Crystal  Symmetry  Functional  Result
LuBi2O4Br  P4/mmm  PET-OMat-S+D3(BJ) (machine-learned potential)  unit cell volume 134.5 Å³; number of formula units Z 1
SrCu  R-3m  r2SCAN meta-GGA  unit cell volume (hexagonal axes, Z = 6) 374.3 Å³
galena (PbS)  Fm-3m  SCAN  unit-cell volume 210.8 Å³; number of formula units Z 4; volume per atom 26.35 Å³
TaRuIrSi  Cmc2_1  r2SCAN meta-GGA  unit cell volume 232.3 Å³; number of atoms in the cell 16
InCuGeS3  Ama2  PET-OMat-S (machine-learned potential)  cell volume 487.8 Å³; number of atoms in the cell 24
ZnGa2SnN4  I-4  PET-OMAD-S (machine-learned potential)  conventional cell volume (16 atoms) 197.5 Å³
Nb2Co3Al3  P4mm  GAM  unit cell volume (8 atoms) 109.8 Å³
Ge3Sn4Si  I-42m  DFT (PBEsol)  unit-cell volume 450.0 Å³; number of formula units Z 2; volume per atom 28.13 Å³
Rh5Zn  C2/m  r2SCAN meta-GGA  conventional cell volume 164.0 Å³; number of formula units Z 2
ordered GaAs0.25Sb0.75  Amm2  SevenNet-l3i5 (machine-learned potential)  cell volume (16 atoms) 446.0 Å³; volume per atom 27.88 Å³
CsY(TeO3)2  P21/c  r2SCAN meta-GGA  cell volume V 388.8 Å³; number of formula units Z 2; volume per atom 19.44 Å³
rhombohedral BaTiO3  -  PET-MAD-S 1.6 (machine-learned potential)  unit cell volume (hexagonal axes) 195.6 Å³; number of formula units Z 3; volume per atom 13.04 Å³
WAl4  Cm  vdW-DF-cx  unit cell volume 478.8 Å³; number of atoms in the cell 30
rutile-type ZrO2  P4_2/mnm  rigid-ion Morse (force field)  unit-cell volume 76.75 Å³; number of atoms in the cell 6
rock-salt HgS  -  PET-MAD-S 1.6 (machine-learned potential)  cell volume V 169.8 Å³; number of atoms in the cell 8
InAlP2  P-4m2  MACE-MPA-0 (machine-learned potential)  unit cell volume 93.95 Å³; number of formula units Z 1
URuGa  P-62m  r2SCAN meta-GGA  unit cell volume 164.8 Å³; number of formula units Z 3; volume per atom 18.31 Å³
CsNa2Zn3Sb3  P-6m2  HSEsol  cell volume (Z = 1) 266.2 Å³
NaCuO  F-43m  DFT (PBE)  cell volume V (Z = 4) 153.0 Å³
Y4RuPt  C2/c  r2SCAN meta-GGA  unit cell volume (24 atoms) 614.6 Å³
Ca3MgNi14  R3m  DFT (PBE)  volume of the conventional unit cell (hexagonal axes, 54 atoms) 746.8 Å³
ZnPbP2  I-42d  DFT-LDA  conventional cell volume (16 atoms) 360.9 Å³; volume per atom 22.55 Å³
HfTi3C2As2  P3m1  DFT (PBEsol)  unit-cell volume (8 atoms) 108.4 Å³
Mg14SnTe16  Imm2  r2SCAN+rVV10  unit cell volume 2097 Å³; number of formula units Z 2